| compound | symmetry | system | theory | result |
|---|---|---|---|---|
| orthorhombic Ca2PN3 | Cmc2_1 | - | DFT-r2SCAN | volumetric mass density 3.08 g cm⁻³; cohesion energy 4.88 eV atom⁻¹ |
| triclinic Hf2LiAsSe3 | P-1 | - | DFT-r2SCAN | volumetric mass density 6.85 g cm⁻³; cohesion energy 4.91 eV atom⁻¹ |
| cubic Co5S8 | F-43m | - | DFT-r2SCAN | volumetric mass density 4.46 g cm⁻³; decomposition energy ΔE_d (compound minus competing phases) 52 meV atom⁻¹; cohesion energy 4.09 eV atom⁻¹; DOS at E_F 0.38 per eV per atom |
| Ca2AsH | R-3m | - | DFT-r2SCAN | volumetric mass density 2.82 g cm⁻³; decomposition energy ΔE_d (compound minus competing phases) 188 meV atom⁻¹; cohesion energy 3.30 eV atom⁻¹ |
| hexagonal PtBaS3 | P6_3/mmc | - | r²SCAN+rVV10 | volumetric mass density 6.11 g cm⁻³; cohesion energy 4.70 eV atom⁻¹ |
| tetragonal HeCoF3 | I4/mcm | - | r²SCAN+U | volumetric mass density 3.57 g cm⁻³; decomposition energy ΔE_d (compound minus competing phases) 24 meV atom⁻¹ |
| monoclinic CsSb2F7 | C2 | nonmagnetic calculation | DFT-r2SCAN | volumetric mass density 4.22 g cm⁻³; cohesion energy 3.83 eV atom⁻¹ |
| tetragonal Cd2GeSe4 | I-4 | - | r²SCAN+rVV10 | volumetric mass density 5.51 g cm⁻³; decomposition energy ΔE_d (compound minus competing phases) -4 meV atom⁻¹; cohesion energy 3.06 eV atom⁻¹ |
| hexagonal Mg7Li | P-6m2 | - | DFT-PBEsol | volumetric mass density 1.671 g cm⁻³; average nearest-neighbor distance 3.112 angstrom; average bond length from Mg to its 12 closest atoms 3.146 angstrom; average bond length from Li to its 12 closest atoms 3.138 angstrom |
| monoclinic Au2AgRbTe2 | C2/m | - | r²SCAN+rVV10 | volumetric mass density 7.07 g cm⁻³; decomposition energy ΔE_d (compound minus competing phases) 68 meV atom⁻¹; cohesion energy 3.13 eV atom⁻¹ |
| tetragonal Tl3CsTe4 | I422 | - | r²SCAN+rVV10 | volumetric mass density 7.22 g cm⁻³; decomposition energy ΔE_d (compound minus competing phases) 35 meV atom⁻¹; cohesion energy 2.70 eV atom⁻¹ |
| tetragonal WOsCs2O8 | I-42m | - | DFT-r2SCAN | volumetric mass density 4.89 g cm⁻³; cohesion energy 5.07 eV atom⁻¹ |